{"formula": "Rb3Mn2PaO8", "sg": "C2", "xc": "r2SCAN+U shifted to the HSE06 gap", "refractive index at 589 nm (at 21° from a)": 2.07, "refractive index at 589 nm (along b)": 2.12, "refractive index at 589 nm (at 20° from c)": 2.18}
{"formula": "Cs2PaI4Br2", "sg": "C2/m", "xc": "r2SCAN+rVV10 shifted to the HSE06 gap", "refractive index at 589 nm (at 45° from c)": 1.84, "refractive index at 589 nm (at 40° from a)": 1.88, "refractive index at 589 nm (along b)": 1.89}
{"formula": "SrIF", "sg": "P4/nmm", "xc": "r2SCAN+rVV10 shifted to the HSE06 gap", "refractive index at 589 nm (across c)": 1.93, "refractive index at 589 nm (along c)": 1.87}
{"formula": "Tl3Ba2PaO6", "sg": "C2/m", "xc": "r2SCAN shifted to the HSE06 gap", "refractive index at 589 nm (at 6° from c)": 2.39, "refractive index at 589 nm (nearly perpendicular to the bc plane)": 2.41, "refractive index at 589 nm (along b)": 2.43}
{"formula": "MgAlTiS4", "sg": "Imma", "xc": "r2SCAN shifted to the HSE06 gap", "refractive index at 589 nm (along a)": 2.69, "refractive index at 589 nm (along b)": 2.52, "refractive index at 589 nm (along c)": 2.67}
{"formula": "PmDyV2O8", "sg": "I-4m2", "xc": "r2SCAN shifted to the HSE06 gap", "refractive index at 589 nm (across c)": 2.01, "refractive index at 589 nm (along c)": 2.19}
{"formula": "Ce2SnAt2", "sg": "R-3m", "xc": "r2SCAN+rVV10 shifted to the HSE06 gap", "refractive index at 589 nm (across c)": 2.13, "refractive index at 589 nm (along c)": 2.92}
{"formula": "In2ThSnTe4", "sg": "P2/m", "xc": "r2SCAN+rVV10 shifted to the HSE06 gap", "refractive index at 589 nm (at 42° from c)": 4.36, "refractive index at 589 nm (along b)": 4.51, "refractive index at 589 nm (at 24° from a)": 5.19}
{"formula": "CsYIn2Cl6", "sg": "R3", "xc": "r2SCAN+rVV10 shifted to the HSE06 gap", "refractive index at 589 nm (across c)": 1.94, "refractive index at 589 nm (along c)": 1.93}
{"formula": "Na2BiGaBr6", "sg": "R3", "xc": "r2SCAN+rVV10 shifted to the HSE06 gap", "refractive index at 589 nm (across c)": 2.27, "refractive index at 589 nm (along c)": 2.28}
{"formula": "K2CaCu6O2(AsO4)4", "sg": "C2", "xc": "r2SCAN shifted to the HSE06 gap", "refractive index at 589 nm (at 46° from b)": 1.84, "refractive index at 589 nm (at 44° from b)": 1.85, "refractive index at 589 nm (at 18° from a)": 1.90}
{"formula": "Ca2TeI2", "sg": "R-3m", "xc": "r2SCAN+rVV10 shifted to the HSE06 gap", "refractive index at 589 nm (across c)": 2.21, "refractive index at 589 nm (along c)": 2.18}